1. Ta4Nb4CoRu [Cmmm]: DFT-PBEsol (remark: doubtful: it relaxed to a cell whose proportions differ from the given one's by over 8%) unit cell volume (20 atoms) 327.2 Å³
2. Ca2LaPd9 [R-3m]: DFT-r2SCAN unit-cell volume (hexagonal axes, Z = 3) 667.8 Å³
3. Cs2WOBr5 [I4mm]: DFT-PBEsol (remark: doubtful: a missing or small moment may come from starting with too little spin, or none) unit-cell volume (18 atoms) 584.2 Å³
4. Cs2LiInCl6 [Fm-3m]: vdW-DF-cx unit cell volume 1087 Å³, number of formula units Z 4